Computed values

| crystal | space group | method | resistivity times mean free path along worst axis [×10⁻¹⁶ Ω m²] |
|---|---|---|---|
| YMgCu2Ge2 | P-3m1 | r2SCAN | 16.9 |